Simulation summary

| formula | case | theory | energy separation between spin-up and spin-down conduction band edges from one-shot GW on r2SCAN [eV] | valence band edge spin splitting (G0W0 on r2SCAN) [eV] |
|---|---|---|---|---|
| monoclinic O₃V₂ | start: r²SCAN | G0W0 from r²SCAN | 0.00 | 0.00 |
| GdFeO3-type O₃VY | start: r²SCAN | G0W0 from r²SCAN | 0.82 | 3.50 |